AgMg₁₂Sc₃ (#123) / r²SCAN / volume of the conventional unit cell 354.4 Å³ / number of atoms in the cell 16